crystal  symmetry  system  lab value  theory  remark  result
orthorhombic TiPTe  Immm  -  -  r2SCAN  -  C_abs/V of a small sphere in water (400–700 nm) 9.6 μm²/μm³; C_abs/V of a small sphere in water (700–1350 nm) 4.0 μm²/μm³
tetragonal Na2Sc2As2O  I4/mmm  +2.4% uniaxial strain along [001]  -  r2SCAN  -  average DOS within approximately ±0.2 eV of the Fermi level 0.061 states/eV per atom; strain energy per atom 2.432 meV per atom; stress along the uniaxial loading direction (positive for tension) 1.646 GPa
monoclinic Sr3Pd4Sn2  C2/m  -  -  r2SCAN  -  reflectivity at 450 nm 42 %; reflectivity at 550 nm 53 %; reflectivity at 633 nm 59 %; reflectivity at 650 nm 61 %
HfTi3Ru4  Pmmm  -  -  r2SCAN  -  imaginary part of the interband dielectric function at 0.5 eV 14; imaginary part of the interband dielectric function at 0.75 eV 19; imaginary part of the interband dielectric function at 1 eV 18; imaginary part of the interband dielectric function at 1.25 eV 18; imaginary part of the interband dielectric function at 1.5 eV 19; imaginary part of the interband dielectric function at 2 eV 36
trigonal Cs3BrCl2  P-3m1  -  -  r2SCAN+rVV10 shifted to the HSE06 gap  -  energy at which direct absorption first reaches 1 per micrometre 5.84 eV; computed absorption onset energy minus bandgap 0.05 eV; energy at which direct absorption first reaches 10 per micrometre 6.37 eV; direct absorption coefficient at 589 nm 0.00 per μm; ideal solar cell efficiency for a 0.5 μm thick absorber with direct absorption only 0.0 %
Mg2InSbN4  Pmn21  In vacancy  -  r2SCAN with HSE06 band edges  -  unpaired-electron count n_unp at a net charge of +3 0.00; unpaired-electron count n_unp at a net charge of +2 1; unpaired-electron count n_unp at a net charge of +1 0.00; unpaired-electron count n_unp at a net charge of 0 1; unpaired-electron count n_unp at a net charge of -1 0.00
tetragonal Sr2Pd3PtGe4  P-4m2  -  -  r2SCAN  -  real permittivity ε′ at 633 nm -11; imaginary dielectric function ε2(633 nm) 11
tetragonal Na2PdIn8  P4/mmm  -  -  r2SCAN  -  unscreened Drude plasma frequency ħω_p 6.28 eV; smallest principal Drude plasma energy ħω_p 5.36 eV; energy of the lowest plasmon mode 11.27 eV; negative of the ratio of the real to the imaginary part of the permittivity at 633 nm 1.4; solar absorptivity of the opaque material 18 %; visible transmittance T_vis at a film thickness of 10 nm 18 %
monoclinic Na3Mg2RhO6  C2/m  -  -  r2SCAN with spin–orbit coupling  -  Rh orbital moment for magnetization along the b axis 0.149 Bohr magnetons
orthorhombic MgInMoO4  Imma  Mg 2p3/2 core level  -  HSE06  -  core-electron binding energy (CEBE) measured from the VB top 49.49 eV
tetragonal La2PdZn3Ga4  P-4m2  -  -  r2SCAN  -  average La Bader charge 1.50 e; average Pd Bader charge -0.89 e; average Zn Bader charge -0.30 e; average Ga Bader charge -0.30 e
monoclinic Ti3V3Ge5  C2/m  -  -  r2SCAN  -  Ge 4p PDOS per atom integrated over occupied states 3.0; EF-referenced center of mass of the occupied Ge 4p partial DOS -3.61 eV
tetragonal Fe3Pd  P4/mmm  -  -  r2SCAN  -  smallest iron–iron separation d_min 2.48 Å; distance between the nearest iron and palladium atoms 2.63 Å
CaGeO3  I41/a  Ca vacancy, site 16f at 0.12 0.0 0.25  -  r2SCAN with HSE06 band edges  further charges may be stable  full width at half maximum of the emission band at 300 K for electron capture at charge -1 0.69 eV
K3CrBr6  P21/c  -  -  HSE06  -  computed lowest direct bandgap 3.38 eV
tetragonal V2CoNiSi2  P-4m2  +1% biaxial strain in the (001) plane, other dimensions held  -  mBEEF  doubtful  net magnetization 0.17 μ_B/atom
orthorhombic NaBC4O8 (NaBOB)  Cmcm  (101) surface plane, terminated by 2 O over 2 O and 2 C  -  r2SCAN  -  outward relaxation of surface O atoms relative to the slab center 0.03 Å
hexagonal ordered In0.25Ga0.75Te  P63mc  -  -  r2SCAN+rVV10  -  electron effective mass in the ab plane 0.26 m0; electron m* (∥ c) 0.33 m0
tetragonal ScPt2Zn4  P42/mnm  -  -  r2SCAN  -  unscreened Drude plasma frequency ħω_p 5.02 eV; smallest principal Drude plasma energy ħω_p 4.52 eV; energy of the lowest plasmon mode 12.36 eV; negative of the ratio of the real to the imaginary part of the permittivity at 633 nm 0.39; solar absorptivity of the opaque material 37 %; visible transmittance T_vis at a film thickness of 10 nm 28 %
cubic LiInCu4  F-43m  -  -  PBEsol  -  average DOS within approximately ±0.2 eV of the Fermi level 0.435 states/eV per atom; arithmetic mean of the Voigt and Reuss shear moduli 37.67 GPa; isotropic Young's modulus in the Voigt–Reuss–Hill (VRH) scheme 101.1 GPa; elastic modulus C11 142.9 GPa; elastic modulus C12 87.92 GPa; elastic modulus C44 46.55 GPa
orthorhombic PtBi2Te  Pnma  -  -  r2SCAN+rVV10  -  lightness (L*) 83; a* 1; CIE 1976 b* coordinate 3; C* value in CIELAB color space 3
orthorhombic Cs5AsSe4Cl2  Amm2  -  -  r2SCAN+rVV10  -  zz component of the As electric-field-gradient tensor in its principal axis system 2.05 ×10²¹ V/m²; electric field gradient asymmetry η at the arsenic nucleus 0.59; absolute value of eQV_zz/h at the arsenic nucleus 15.4 MHz; highest pure quadrupole resonance frequency of arsenic 8.14 MHz; zz component of the Cl electric-field-gradient tensor in its principal axis system -1.15 ×10²¹ V/m²; electric field gradient asymmetry η at the chlorine nucleus 0.56
Rb2Al2O(PO4)2  P-1  -  -  r2SCAN  -  formation energy from the elements -2.78 eV/atom
rhombohedral RbLuO2  R-3m  Lu_i  -  HSE06  -  (+/3+) CTL above the VBM 3.31 eV; (+/3+) CTL below the CBM 1.71 eV
rhombohedral Cs3NaCe3Te8  R-3m  -  -  r2SCAN+rVV10  -  formation energy relative to the convex hull 128 meV per atom; cohesive energy 3.78 eV/atom; volumetric mass density 4.89 g cm⁻³; ΔHf (incl. SOC) -1.350 eV/atom
hexagonal SrPd2  P63/mmc  -  -  r2SCAN  -  Sr 4d partial density of states at the Fermi level per eV per Sr atom 0.12; Pd 4d partial density of states at the Fermi level per eV per Pd atom 0.16
monoclinic PdPtF6  P21/c  -  -  r2SCAN  -  root mean square displacement (RMSD) of F along the crystallographic a axis at 298 K 0.122 Å; √⟨u_b²⟩ of F at 298 K 0.129 Å; rms thermal displacement of F atoms parallel to c at 298 K 0.126 Å
monoclinic LaYIr2AlGa2  Cm  2 + 2 superlattice  -  HSE06  -  computed E_gap 0.00 eV
tetragonal ScVGe  P4/nmm  -  -  r2SCAN  -  C_abs/V of a small sphere in water (400–700 nm) 14 μm²/μm³; C_abs/V of a small sphere in water (700–1350 nm) 4.5 μm²/μm³
tetragonal Tl2GeTe5  P4/mbm  -  band gap 0.17 eV (Seebeck curve shape)  r2SCAN+rVV10  -  bandgap calculated with spin–orbit coupling (SOC) 0.07 eV
Na2BeB2O5  C2/c  interstitial H, in the growth that favours it most  -  r2SCAN with HSE06 band edges  -  ΔHf (EF = E_VBM + Eg/2) 1.65 eV
orthorhombic MgCu2GeTe2Se2  Fmm2  -  -  HSE06  -  mixing enthalpy with respect to I-42m MgCu2GeSe4 and I-42m MgCu2GeTe4 18.18 meV per atom